Cs3AuI2 (space group P-3m1) / r2SCAN+rVV10 / hot-electron cooling rate −dE/dt from polar LO-phonon emission 0.682 eV/ps / hot-electron mass 0.666 m_0 / Pekar factor 1/ε∞ − 1/ε_0 for hot-carrier cooling 0.1355